lanthanum copper sulfide La$_2$CuS$_4$ (No. 14)
functional: r2SCAN shifted to the HSE06 gap
theoretical absorption onset energy minus bandgap: 0.19 eV
direct absorption edge (α = 10 μm⁻¹): 3.27 eV
direct contribution to the absorption coefficient at 589 nm: 0.00 per μm
ideal solar cell efficiency for a 0.5 μm thick absorber with direct absorption only: 9.8 %

NbS$_2$ICl (No. 2)
functional: r2SCAN+rVV10 shifted to the HSE06 gap
theoretical absorption onset energy minus bandgap: 0.31 eV
direct absorption edge (α = 10 μm⁻¹): 3.36 eV
direct contribution to the absorption coefficient at 589 nm: 0.00 per μm
ideal solar cell efficiency for a 0.5 μm thick absorber with direct absorption only: 9.2 %

indium titanium vanadium chloride InTiVCl$_6$ (No. 15)
functional: r2SCAN+U+rVV10 shifted to the HSE06 gap
theoretical absorption onset energy minus bandgap: 0.07 eV
direct absorption edge (α = 10 μm⁻¹): 2.30 eV
direct contribution to the absorption coefficient at 589 nm: 0.00 per μm
ideal solar cell efficiency for a 0.5 μm thick absorber with direct absorption only: 13.3 %

C16H24N6O10 (P-1)
functional: r2SCAN+rVV10 shifted to the HSE06 gap
theoretical absorption onset energy minus bandgap: 0.03 eV
direct absorption edge (α = 10 μm⁻¹): 2.35 eV
direct contribution to the absorption coefficient at 589 nm: 0.00 per μm
ideal solar cell efficiency for a 0.5 μm thick absorber with direct absorption only: 15.1 %

Cu$_6$Zn$_3$As$_4$S$_{12}$ (No. 146)
functional: r2SCAN shifted to the HSE06 gap
theoretical absorption onset energy minus bandgap: 0.12 eV
direct absorption edge (α = 10 μm⁻¹): 2.04 eV
direct contribution to the absorption coefficient at 589 nm: 11 per μm
ideal solar cell efficiency for a 0.5 μm thick absorber with direct absorption only: 25.3 %

lithium copper platinum oxide LiCuPtO$_4$ (No. 74)
functional: r2SCAN shifted to the HSE06 gap
theoretical absorption onset energy minus bandgap: 0.17 eV
direct absorption edge (α = 10 μm⁻¹): 2.69 eV
direct contribution to the absorption coefficient at 589 nm: 1.9 per μm
ideal solar cell efficiency for a 0.5 μm thick absorber with direct absorption only: 18.1 %

FrGdZnTe3 (Cmcm)
functional: r2SCAN+rVV10 shifted to the HSE06 gap
theoretical absorption onset energy minus bandgap: 0.18 eV
direct absorption edge (α = 10 μm⁻¹): 2.74 eV
direct contribution to the absorption coefficient at 589 nm: 0.00 per μm
ideal solar cell efficiency for a 0.5 μm thick absorber with direct absorption only: 15.2 %

Cs3Na2PuCl9 (P-3m1)
functional: r2SCAN+rVV10 shifted to the HSE06 gap
theoretical absorption onset energy minus bandgap: 0.62 eV
direct absorption edge (α = 10 μm⁻¹): 3.56 eV
direct contribution to the absorption coefficient at 589 nm: 0.72 per μm
ideal solar cell efficiency for a 0.5 μm thick absorber with direct absorption only: 14.8 %